At the r2SCAN+rVV10 with HSE06 band edges level, Fm-3m ThGe(100) on Pnma LaAsTe(101) (remark: this method failed a lab check: a barrier's change between two metals on one substrate) shows an electron barrier of 0.12 eV.
According to r2SCAN+rVV10 with HSE06 band edges, a cubic Pt(111)/rhombohedral ZnSnF6(01-12) stack (remark: this method failed a lab check: a barrier's change between two metals on one substrate) has an electron barrier of 0.35 eV and a hole barrier of 5.98 eV.
At the r2SCAN+rVV10 with HSE06 band edges level, single-layer MoTe2 contacted by NbN(100) (remark: this method failed a lab check: a barrier's change between two contacts, against spectra) shows an electron barrier of 0.266 eV and a hole barrier of 1.11 eV.
According to r2SCAN+rVV10 with HSE06 band edges, a monoclinic Nb2Se(001)/orthorhombic Ba2ZnSb2(010) stack (remark: this method failed a lab check: a barrier's change between two metals on one substrate) has an electron barrier of 0.404 eV and a hole barrier of 0.211 eV.
At the r2SCAN with HSE06 band edges level, Si(100) contacted by Ta2Si, with H segregation (remark: this method failed its lab check) shows an electron barrier of 0.41 eV and a hole barrier of 0.71 eV.
At the HSE06 level, substitutional Pt on the Ti site at the TiSi(001)/Si(111) interface (1.95×10¹⁴ cm⁻²) (remark: another sort of site lies lower; an idealized interface; the same calculation in r2SCAN failed its lab check) shows an electron barrier of 0.80 eV and a hole barrier of 0.35 eV.
At the r2SCAN+rVV10 with HSE06 band edges level, a cubic Al(110)/tetragonal CuAlTe2(110) stack (remark: this method failed a lab check: a barrier's change between two metals on one substrate) shows an electron barrier of 1.39 eV and a hole barrier of 0.723 eV.
According to r2SCAN with HSE06 band edges, InP(110) contacted by Au (remark: this method failed a lab check: a barrier's change between two contacts on one III–V crystal; this method failed a lab check: a barrier's change between two nitrides or other such compounds on Si or Ge) has an electron barrier of 0.528 eV and a hole barrier of 0.808 eV. As measured, Au on InP has a Schottky barrier for electrons of 0.5 eV (n-type, approximate value) and a Schottky barrier for holes of 0.79 eV ((001) face, p-type, laterally homogeneous contact, from barrier versus ideality factor).
At the r2SCAN+rVV10 with HSE06 band edges level, an orthorhombic FeAl6(001)/monoclinic AlNbO4(001) stack (remark: this method failed a lab check: a barrier's change between two metals on one substrate) shows an electron barrier of 0.26 eV and a hole barrier of 4.85 eV.
According to r2SCAN with HSE06 band edges, InGaAs2(110) contacted by Pd (remark: this method failed a lab check: a barrier's change between two contacts on one III–V crystal; this method failed a lab check: a barrier's change between two nitrides or other such compounds on Si or Ge) has an electron barrier of 0.0513 eV and a hole barrier of 0.468 eV.
At the r2SCAN+rVV10 with HSE06 band edges level, a monoclinic Pt3Si(10-1)/orthorhombic MoO3(100) stack (remark: this method failed a lab check: a barrier's change between two metals on one substrate) shows an electron barrier of 0.27 eV and a hole barrier of 2.93 eV.
According to r2SCAN with HSE06 band edges, AlN(10-10) contacted by NbSn2 (remark: this method failed its lab check) has an electron barrier of 2.30 eV and a hole barrier of 3.31 eV.
According to r2SCAN, interstitial fluorine segregated at the PtSi(110)/Si0.5Ge0.5(111) interface (1.25×10¹⁴ cm⁻²) (remark: another sort of site lies lower; the Fermi level reaches a band edge; a lone dopant may differ; an idealized interface; this method failed its lab check) has an electron barrier of 0.65 eV and a hole barrier of -0.06 eV.
At the r2SCAN with HSE06 band edges level, GaP(100) contacted by NbPt2 (remark: this method failed its lab check) shows an electron barrier of 1.16 eV and a hole barrier of 1.07 eV.
At the r2SCAN with HSE06 band edges level, Si(110) contacted by Y5Sn3 (remark: this method failed its lab check) shows an electron barrier of 0.21 eV and a hole barrier of 0.91 eV.
According to r2SCAN+rVV10 with HSE06 band edges, the K(110)/Na2O(110) interface has an electron barrier of 0.47 eV.
At the r2SCAN+rVV10 with HSE06 band edges level, C2/m TaTe2(20-1) on P42/mnm SnO2(100) (remark: this method failed a lab check: a barrier's change between two metals on one substrate) shows an electron barrier of -0.234 eV and a hole barrier of 3.09 eV.
According to r2SCAN+rVV10 with HSE06 band edges, single-layer MoSSe (Se side down) contacted by Fe(100) (remark: this method failed a lab check: a barrier's change between two contacts, against spectra) has an electron barrier of 0.622 eV and a hole barrier of 1.325 eV.
At the r2SCAN+rVV10 with HSE06 band edges level, Fm-3m Co2FeAl(110) on Pm-3m KMgH3(110) (remark: this method failed a lab check: a barrier's change between two metals on one substrate) shows an electron barrier of 0.31 eV and a hole barrier of 3.31 eV.
According to r2SCAN with HSE06 band edges, AlAs(001) contacted by Nb3Au2 (remark: this method failed its lab check) has an electron barrier of 0.94 eV and a hole barrier of 1.05 eV.
According to r2SCAN with HSE06 band edges, β-Ga2O3(001) contacted by LaS (remark: this method failed its lab check) has an electron barrier of 0.00 eV and a hole barrier of 4.19 eV.
At the r2SCAN+rVV10 with HSE06 band edges level, a rhombohedral Ni3Se2(11-20)/HfO2(110) (Pca2_1) stack, lattice match 2 (remark: this method failed a lab check: a barrier's change between two metals on one substrate) shows an electron barrier of 2.49 eV and a hole barrier of 3.55 eV.
At the r2SCAN+rVV10 with HSE06 band edges level, a cubic Ag(110)/cubic Bi4Si3O12(110) stack (remark: this method failed a lab check: a barrier's change between two metals on one substrate) shows an electron barrier of 1.92 eV and a hole barrier of 2.91 eV.
According to r2SCAN with HSE06 band edges, Ga2AsP(110) contacted by ZrNi2Ga (remark: this method failed its lab check) has an electron barrier of 0.98 eV and a hole barrier of 0.83 eV.
At the r2SCAN+rVV10 with HSE06 band edges level, the In(101)/KCl(001) interface shows an electron barrier of 2.89 eV.
According to r2SCAN with HSE06 band edges, YPb2 on Si(001) (remark: this method failed its lab check) has an electron barrier of 0.21 eV and a hole barrier of 0.91 eV.
At the r2SCAN+rVV10 with HSE06 band edges level, a cubic Pt(110)/tetragonal AgIn5Se8(001) stack (remark: this method failed a lab check: a barrier's change between two metals on one substrate) shows an electron barrier of 0.831 eV and a hole barrier of 0.350 eV.
According to r2SCAN with hybrid band edges, the a-Zn0.8Zr0.2O1.2/GaN heterojunction (remark: a learned potential made the glass; this method failed a lab check: barrier for electrons) has an electron barrier of 0.012 eV.
At the r2SCAN+rVV10 with HSE06 band edges level, a cubic Ag(111)/tetragonal Ba3SiO5(112) stack (remark: this method failed a lab check: a barrier's change between two metals on one substrate) shows an electron barrier of 4.27 eV and a hole barrier of 0.67 eV.
According to r2SCAN+rVV10 with HSE06 band edges, a hexagonal LaGa2(10-11)/rhombohedral Ba2BiSbO6(11-20) stack (remark: this method failed a lab check: a barrier's change between two metals on one substrate) has an electron barrier of 1.29 eV and a hole barrier of 1.41 eV.
According to r2SCAN+rVV10 with HSE06 band edges, a tetragonal TiAl(101)/cubic ZrO2(111) stack (remark: this method failed a lab check: a barrier's change between two metals on one substrate) has an electron barrier of 0.758 eV and a hole barrier of 4.24 eV.
At the r2SCAN+rVV10 with HSE06 band edges level, a tetragonal TiAl(101)/orthorhombic Sr3SiO(100) stack (remark: this method failed a lab check: a barrier's change between two metals on one substrate) shows an electron barrier of 0.850 eV and a hole barrier of -0.167 eV.